Calculated properties

Formula & Space group & Method & Result \\
\hline
trigonal MgSiN$_{2}$ & P3m1 & r2SCAN & unit cell volume 43.25 Å³; number of formula units Z 1 \\
tetragonal BaAg$_{2}$InSe$_{4}$ & I$\bar{4}$2m & PET-OMAD-S (machine-learned potential) & unit cell volume 423.1 Å³; number of formula units Z 2 \\
trigonal BaIr$_{2}$O$_{6}$ & P$\bar{3}$1m & LDA & unit cell volume (Z = 1) 130.0 Å³ \\
rock-salt CrSe & Fm$\bar{3}$m & r2SCAN & unit cell volume 150.7 Å³; number of formula units Z 4 \\
orthorhombic NbTi$_{3}$C$_{2}$Si$_{2}$ & Pmm2 & HSE06 & unit cell volume 109.5 Å³; number of atoms in the cell 8; volume per atom 13.69 Å³ \\
calcite-type SrCO$_{3}$ & - & SCAN+rVV10 & unit cell volume (hexagonal axes) 426.5 Å³; number of formula units Z 6 \\
NiAs-type ScTe & - & r2SCAN+rVV10 & unit cell volume (Z = 2) 101.8 Å³; volume per atom 25.46 Å³ \\
ilmenite-type ZnSiO$_{3}$ & R$\bar{3}$ & BEEF-vdW & unit cell volume (hexagonal axes, 30 atoms) 282.1 Å³ \\
orthorhombic LiBO$_{2}$ & Aem2 & r2SCAN & unit cell volume (16 atoms) 151.5 Å³ \\
tetragonal Ti$_{2}$FePdSb$_{2}$ & I$\bar{4}$2d & r2SCAN & unit cell volume 437.0 Å³; number of formula units Z 4 \\
orthorhombic Ti$_{2}$N$_{2}$FBr & Pmm2 & PBE+D3(BJ) & unit cell volume (6 atoms) 88.92 Å³ \\
orthorhombic SrCuO$_{2}$ & - & r2SCAN & unit cell volume 227.8 Å³; number of formula units Z 4 \\
monoclinic K$_{3}$DyBi$_{2}$Se$_{6}$ & C2/m & r2SCAN+rVV10 & unit cell volume (24 atoms) 706.8 Å³ \\
AlB2-type HfB$_{2}$ & - & PET-OMAD-S (machine-learned potential) & unit cell volume (Z = 1) 29.27 Å³ \\
orthorhombic Sc$_{4}$AsSe$_{3}$ & Cmmm & PBEsol & unit cell volume (16 atoms) 315.3 Å³; volume per atom 19.71 Å³ \\
tetragonal Ag$_{2}$ZnSnTe$_{4}$ & I$\bar{4}$ & B3LYP & unit cell volume (Z = 2) 550.7 Å³ \\